We ran HSE06 on SmRbS2 [R-3m, rhombohedral] (remark: 4f levels left out) and found that its calculated band-gap energy is 3.17 eV.
We ran r2SCAN+rVV10 on Mg2Rb2CsCl7 [I4/mmm, tetragonal] and found that its m* of holes parallel to the (001) plane is 4.1 m₀ and its hole effective mass along the c axis is 7.7 m₀.
We ran TASK on the point defect V_{Se}^0 (site 3 of 5) in Mo3WSe5Te3 [Pm, monoclinic] (periodic cell with 24 atoms) and found that its calculated largest energy gap near the Fermi level is 0.250 eV and its calculated HOMO-LUMO energy gap ΔEHL is 0.250 eV.
We ran r2SCAN on InGa2Sn2 [I4/mmm] and found that its CIE L* is 89, its CIE 1976 a* coordinate is 0.00, its CIELAB b* (+ yellow, − blue) is -1 and its CIELAB chroma C* is 1.
We ran r2SCAN with HSE06 band edges on the point defect Mg_{i} in α-AgMgSb (remark: further charges may be stable) and found that its (2+/1+) double donor level above the valence band is 0.28 eV, its (2+/1+) double donor level below the conduction band is 0.01 eV, its (1+/0) donor level above the valence band is 0.29 eV and its (1+/0) donor level below the conduction band is 0.00 eV.
When PdNi3Ca3O8 [R-3m, rhombohedral] is calculated with r2SCAN+U, the 1D u_rms(Ca) at 0 K is 0.045 Å, the 1D u_rms(Ni) at 0 K is 0.040 Å, the 1D u_rms(Pd) at 0 K is 0.029 Å and the 1D u_rms(O) at 0 K is 0.053 Å.
We ran r2SCAN on CdCu2GeTe2S2 [Pmn2_1, orthorhombic] and found that its E_f is -0.34 eV/atom.
We ran r2SCAN on Rh3Ge2 [Cmcm, orthorhombic] and found that its ρλ along the worst axis is 35.6 ×10⁻¹⁶ Ω m².
We ran r2SCAN+rVV10 on I41/amd Sn(110) on P63/mmc C(0001), fit 2 and found that its ideal work of separation (W_sep) is 0.297 J/m², its shortest nearest-neighbour distance across the interface is 3.70 Å and its ΔΦ (film relative to the substrate) is 0.178 eV.
We ran HSE06 on Ag2CaBa2S4 [C2/m, monoclinic] and found that its calculated direct band gap is 2.44 eV and its calculated band gap including spin-orbit coupling is 2.43 eV.
When the Au2Sb(0001) surface [P6_3/mmc, hexagonal] (d_slab = 17.1 Å) is calculated with TM, the density of states within about 0.2 eV of the Fermi energy is 0.404 states/eV per atom.
When Cu4La4As3P [Imm2, orthorhombic] (pressurized to 3 GPa) is calculated with PET-OMat-S (machine-learned potential), the volume is 20.5 Å³/atom.
When NbSnS2 [P6_3/mmc, hexagonal] is calculated with PBEsol with spin–orbit coupling, the a-axis resistivity at 300 K is 22 μΩ cm and the ρc(300 K) is 66 μΩ cm.
When AlScSr2S5 [Cmc2_1, orthorhombic] is calculated with r2SCAN, the hydrostatic pressure coefficient of the energy gap is -55.2 meV/GPa, the calculated band gap volume deformation potential is 2.81 eV, the calculated direct band gap deformation potential ∂Eg,dir/∂ln V is 2.41 eV and the incompressibility K is 50.9 GPa.
We ran HSE06 with spin–orbit coupling on holes in NiSi3P4 [I-42m, tetragonal] and found that its maximum power factor divided by relaxation time at 300 K is 23 ×10¹⁰ W/(m K² s), its maximum power factor divided by relaxation time at 600 K is 66 ×10¹⁰ W/(m K² s) and its maximum power factor divided by relaxation time at 900 K is 110 ×10¹⁰ W/(m K² s).
We ran r2SCAN+rVV10 on Mo(100) on a SiO2(001) [P4_12_12] substrate and found that its shortest nearest-neighbour distance across the interface is 2.05 Å.
When NbMn2Ba3O9 [C2/m, monoclinic] is calculated with r2SCAN+U, the electron mass parallel to the b-axis is 0.59 m₀, the effective electron mass at 21° to the [101] direction is 0.98 m₀ and the conduction-band effective mass along the [10−1] axis is 11 m₀.
We ran r2SCAN with spin–orbit coupling on CoSrLi2O4 [I-42m, tetragonal] and found that its O orbital magnetic moment (spin quantization axis along c) is 0.002 Bohr magnetons and its orbital magnetic moment of oxygen with spins along the a axis is 0.002 Bohr magnetons.
We ran r2SCAN with HSE06 band edges on the point defect Nb_{Ti} in Sn9TiO20 [C2/m, monoclinic] (remark: further charges may be stable; Its formation energy is below zero at every Fermi level, so either the crystal takes up this defect in bulk, or a competing phase that would limit it isn't listed) and found that its (1+/0) donor level above the valence band is 2.64 eV.
We ran r2SCAN+rVV10 with HSE06 band edges on a terbium-on-copper substitution in stannite ZnCu2SiTe4 [I-42m] (remark: further charges may be stable; 4f levels left out) and found that its (2+/1+) double donor level above the valence band is 0.46 eV, its (2+/1+) double donor level below the conduction band is 0.57 eV, its (1+/0) donor level above the valence band is 0.56 eV and its (1+/0) donor level below the conduction band is 0.47 eV.
When the SrGeOSe2(103) surface [P2_12_12_1, orthorhombic] (terminated by SrO (out of SrO2Se), with Se, Se, OSe (out of SrO2Se) and GeSe beneath) is calculated with r2SCAN, the surface energy per unit area is 0.49 J/m².
We ran r2SCAN on RhNiB [Fdd2, orthorhombic] and found that its reflectance at 450 nm is 43 %, its reflectance at 550 nm is 49 %, its reflectance at 633 nm is 54 % and its reflectance at 650 nm is 55 %.
We ran HSE06 on PtAgRbF6 [P312, trigonal] and found that its calculated direct band gap is 4.35 eV, its calculated band gap including spin-orbit coupling is 4.29 eV and its calculated smallest direct gap including spin–orbit coupling (SOC) is 4.32 eV.
We ran r2SCAN on Au4Cu15Pt [P4/mmm, tetragonal] and found that its CIE L* is 84, its CIE 1976 a* coordinate is 1, its CIELAB b* (+ yellow, − blue) is 8 and its CIELAB chroma C* is 8.